Computed values

[r2SCAN+rVV10] Pt2SnVSe6 in P3m1 (remark: the magnetic order is undecided): largest local moment = 1.57 Bohr magnetons, saturation magnetization = 0.07 T, absolute value of the spin polarization at EF = 28 %, min(E_non-FM) − EFM = 3 meV per magnetic atom
[r2SCAN] Ag11V12O36 in Cm (remark: the magnetic order is undecided): largest local moment = 0.31 Bohr magnetons, min(E_non-FM) − EFM = -3 meV per magnetic atom
[r2SCAN] Hf2CoIn in P4/mmm (remark: the magnetic order is undecided): largest local moment = 1.49 Bohr magnetons, saturation magnetization = 0.21 T, absolute value of the spin polarization at EF = 7 %, min(E_non-FM) − EFM = 2 meV per magnetic atom
[r2SCAN+U+rVV10] Pb2Mn5O12 in C2/m: largest local moment = 2.67 Bohr magnetons, saturation magnetization = 0.00 T, min(E_non-FM) − EFM = -1 meV per magnetic atom
[r2SCAN+rVV10] UCrSe4 in P2/m (remark: the magnetic order is undecided): largest local moment = 2.88 Bohr magnetons, saturation magnetization = 0.00 T, min(E_non-FM) − EFM = -1 meV per magnetic atom
[r2SCAN] Dy3CrO6 in R-3 (remark: 4f moments left out; the magnetic order is undecided): largest local moment = 2.49 Bohr magnetons, saturation magnetization = 0.00 T, min(E_non-FM) − EFM = 0.0 meV per magnetic atom
[r2SCAN] GaPtO4 in I41md: largest local moment = 0.30 Bohr magnetons, saturation magnetization = 0.19 T, min(E_non-FM) − EFM = 17 meV per magnetic atom
[r2SCAN] Fe4Zr5As4 in R3m: largest local moment = 1.80 Bohr magnetons, saturation magnetization = 0.00 T, absolute value of the spin polarization at EF = 0.00 %, min(E_non-FM) − EFM = -15 meV per magnetic atom
[r2SCAN+rVV10] NbF4 in C2/m: largest local moment = 0.52 Bohr magnetons, saturation magnetization = 0.00 T, min(E_non-FM) − EFM = -6 meV per magnetic atom
[r2SCAN] Ga2Fe3Ge4 in Cmcm: largest local moment = 1.91 Bohr magnetons, saturation magnetization = 0.00 T, absolute value of the spin polarization at EF = 0.00 %, min(E_non-FM) − EFM = -41 meV per magnetic atom
[r2SCAN] MnReGe2 in P21 (remark: the magnetic order is undecided): largest local moment = 3.33 Bohr magnetons, saturation magnetization = 0.00 T, absolute value of the spin polarization at EF = 0.00 %, min(E_non-FM) − EFM = -3 meV per magnetic atom
[r2SCAN] Pt4Fe in I4/m: largest local moment = 3.46 Bohr magnetons, saturation magnetization = 0.75 T, absolute value of the spin polarization at EF = 58 %, min(E_non-FM) − EFM = 73 meV per magnetic atom